{"formula": "tetragonal BaRu2SiP", "sg": "I4mm, tetragonal", "xc": "CHGNet 0.3.0 (machine-learned potential)", "cell volume V [Å³]": 209.2, "number of atoms in the cell": 10}
{"formula": "Sc3Ta2C4", "sg": "C2/m", "xc": "DFT (r2SCAN)", "volume of the unit cell [Å³]": 242.3, "number of formula units Z": 2}
{"formula": "orthorhombic KCuNiO2", "sg": "Cmcm, orthorhombic", "xc": "PBE+U", "cell volume [Å³]": 297.2, "number of atoms in the cell": 20}
{"formula": "rhombohedral caesium lead fluoride", "xc": "DFT (PBE)", "unit cell volume (hexagonal axes, 30 atoms) [Å³]": 696.4, "volume per atom [Å³]": 23.21}
{"formula": "CaPb2", "sg": "P63/mmc", "xc": "DFT (r2SCAN)", "unit cell volume (Z = 2) [Å³]": 193.6, "volume per atom [Å³]": 32.27}
{"formula": "Heusler Pd2HfAl", "sg": "Fm-3m, cubic", "xc": "r2SCAN+rVV10", "conventional cell volume [Å³]": 257.9, "number of formula units Z": 4}
{"formula": "orthorhombic MgAs2", "sg": "Cmce, orthorhombic", "xc": "PET-OMAD-S (machine-learned potential)", "unit cell volume [Å³]": 763.4, "number of formula units Z": 12}
{"formula": "trigonal TaW2CN2", "sg": "P3m1, trigonal", "xc": "DFT (PBEsol)", "volume of the unit cell [Å³]": 62.35, "number of atoms in the cell": 6}
{"formula": "monoclinic YAl5N6", "sg": "P2/m, monoclinic", "xc": "PET-OMAD-S (machine-learned potential)", "conventional cell volume (12 atoms) [Å³]": 112.3}
{"formula": "tetragonal YPdGa2Al", "sg": "I-4m2, tetragonal", "xc": "DFT (r2SCAN)", "conventional cell volume [Å³]": 181.1, "number of formula units Z": 2}
{"formula": "triclinic ZrTi3O8", "sg": "P1, triclinic", "xc": "DFT (PBE)", "volume of the unit cell [Å³]": 128.1, "number of formula units Z": 1}
{"formula": "trigonal ordered Zn0.5Hg0.5Se", "sg": "P3m1, trigonal", "xc": "Stillinger-Weber (force field)", "conventional cell volume [Å³]": 202.3, "number of atoms in the cell": 8}
{"formula": "hexagonal MnRhGe", "sg": "P-62m, hexagonal", "xc": "DFT (r2SCAN)", "unit-cell volume [Å³]": 132.9, "number of atoms in the cell": 9, "volume per atom [Å³]": 14.77}
{"formula": "Sn5Se6", "sg": "R-3m", "xc": "r2SCAN+rVV10", "volume of the conventional unit cell (hexagonal axes) [Å³]": 877.3, "number of formula units Z": 3}
{"formula": "orthorhombic TiTaMo4", "sg": "Cmmm, orthorhombic", "xc": "PET-OMat-S (machine-learned potential)", "cell volume [Å³]": 193.9, "number of atoms in the cell": 12}
{"formula": "hexagonal Li2Mg6Cu", "sg": "P-62m, hexagonal", "xc": "DFT (r2SCAN)", "volume of the unit cell (Z = 1) [Å³]": 178.8}